{"formula": "In3CuO", "sg": "P4/mbm", "xc": "DFT-LDA", "volume of the unit cell (10 atoms) [Å³]": 182.8}